Computed values

Formula, Space group, Method, Interband ε2 (0.5 eV), Interband ε2 (0.75 eV), Interband ε2 (1 eV), Interband ε2 (1.25 eV), Interband ε2 (1.5 eV), Interband ε2 (2 eV)
Hf3Rh2Zn3, No. 189, DFT-r2SCAN, 90, 77, 49, 45, 26, 15